First-principles data

Compound, Space group, Functional, Result
Pt₈Al₂Sb, C2/m, r²SCAN, elastic constant (C11) 278 GPa; elastic constant (C12) 181 GPa; elastic constant (C13) 164 GPa; elastic constant (C22) 273 GPa; elastic constant (C23) 188 GPa; elastic constant (C33) 176 GPa
Li₂HPO₃·H₂O, P2₁/c, r2SCAN+rVV10, elastic constant (C46) -2.2 GPa
Ca₂Pd₃Sb₂, C2/m, r²SCAN, elastic constant (C46) 1.4 GPa
TbReB4, Pbam, r²SCAN, elastic constant (C44) 201 GPa; elastic constant (C55) 205 GPa; elastic constant (C66) 224 GPa
Ti₂Ta₄Al₃C₃, C2/c, r²SCAN, elastic constant (C46) 0.2 GPa
CuRh2Se4, Fd-3m, r²SCAN, elastic constant (C11) 146 GPa; elastic constant (C12) 77.7 GPa; elastic constant (C44) 20.3 GPa
YMg₃Ir, P2₁/m, r²SCAN, elastic constant (C44) 4.2 GPa; elastic constant (C55) 9.3 GPa; elastic constant (C66) 32.6 GPa; elastic constant (C15) 12.1 GPa; elastic constant (C25) -2.5 GPa; elastic constant (C35) -7.6 GPa
La₂Ag₃Au₂, C2/m, r²SCAN, elastic constant (C46) -3.7 GPa